Calculated properties

crystal	space group	case	functional	relative DMFT spectral weight of the magnetic ions at the poorer gap edge (taken as 0 for no gap or a gap set by a wide band) [%]
Ni3FeGe4	Pm	double counting: fixed, bands: r2scan, kelvin: 600	r²SCAN+DMFT at 600 K with a fixed double counting	0.00